Simulation summary

Q: What does r²SCAN give for Ag3Sn2Si3P6 [I-43m]?
A: The Frohlich constant for electrons is 0.098, the electron-polaron binding energy Eb is 2.0 meV, the effective mass of the electron polaron is 0.27 m_e, the Fröhlich electron-phonon coupling parameter for holes is 0.178, the binding energy of the hole polaron is 3.6 meV and the polaron-renormalized hole effective mass is 0.69 m_e.

Q: What does r²SCAN give for SrLa2Rh [P63/mmc]?
A: The unscreened plasma energy of the conduction electrons is 2.44 eV, the lowest plasmon energy is 9.75 eV, the plasmonic quality factor −ε1/ε2 at 633 nm is 0.22, the absorptance averaged over the solar spectrum in the opaque limit is 47 %, the visible transmittance T_vis at a film thickness of 10 nm is 40 % and the hyperbolic spectral bandwidth Δ(ħω) is 0.00 eV.

Q: What does GGA-PBEsol give for TaNiCoCu3 [R3m]?
A: The volume per atom is 11.9 Å3/atom.

Q: What does r²SCAN+U give for Ba2LaMoO6 [C2/m]?
A: The single-crystal elastic constant C46 is -3.8 GPa.

Q: What does r²SCAN with spin–orbit coupling give for mobile electrons in CuAuS4 [P2/c] (remark: The undoped crystal's own electrons and holes change the coefficient by 10 μV/K or more up to 10¹⁸ per cm³ at 300 K, up to 10¹⁹ at 600 K and up to 10²⁰ at 900 K, and the second set's often at heavier doping and lower temperature too. Those values hang on the gap, and on giving electrons and holes the same relaxation time. r2SCAN usually makes a gap too narrow. HSE06 gives these bands a gap of 0.71 eV)?
A: The (S²σ/τ)_max at T = 300 K is 21 ×10¹⁰ W/(m K² s), the (S²σ/τ)_max at T = 600 K is 45 ×10¹⁰ W/(m K² s) and the (S²σ/τ)_max at T = 900 K is 57 ×10¹⁰ W/(m K² s).

Task: estimate the r²SCAN result for Li3SeH [Pm-3m] (+1% biaxial strain in (111), no Poisson relaxation).
Answer: calculated direct band gap 4.775 eV

Task: estimate the r²SCAN+rVV10 result for C10H19N2O5P [P-1].
Answer: mean net atomic charge of C from Bader analysis 0.27 e, mean net atomic charge of H from Bader analysis 0.17 e, mean net atomic charge of P from Bader analysis 3.87 e, mean net atomic charge of O from Bader analysis -1.44 e and mean net atomic charge of N from Bader analysis -1.32 e

Task: estimate the r²SCAN+rVV10 result for amorphous indium zinc hafnium oxide (In0.76Zn0.18Hf0.06O1.44) (remark: a learned potential made the glass).
Answer: ρ 6.94 g/cm^3

Task: estimate the r²SCAN result for Y2Pd2Pt4Si [I4/mmm].
Answer: density of electronic states at εF 0.41 per eV per atom

Q: What does r²SCAN+rVV10 give for Cs3PCl7 [P4/mbm]?
A: The E_hull is 34 meV/atom, the cohesion energy is 3.01 eV atom⁻¹ and the mass density is 3.31 g/cm^3.

Q: What does PBEsol with spin–orbit coupling give for TaW3 [Immm]?
A: The free-carrier plasma frequency is 6.4 eV, the root mean square electron velocity on the Fermi surface is 0.81 ×10⁶ m/s, the ω_log is 18 meV, the ħω̄_2 is 20 meV, the product λ⟨ω²⟩ of electron-phonon coupling strength and mean-square phonon energy is 69 meV² and the phonon energy at which the cumulative electron-phonon coupling λ(ω) reaches half its total is 20 meV.

Q: What does r²SCAN shifted to the HSE06 gap give for FrK2PdF5 [P4/mbm]?
A: The threshold energy for direct absorption of 1 per micrometer is 5.22 eV, the calculated offset of the absorption onset above the band gap is 0.61 eV, the threshold energy for direct absorption of 10 per micrometer is 7.18 eV, the direct absorption coefficient at 589 nm is 0.00 per μm and the ideal solar cell efficiency for a 0.5 μm thick absorber with direct absorption only is 0.0 %.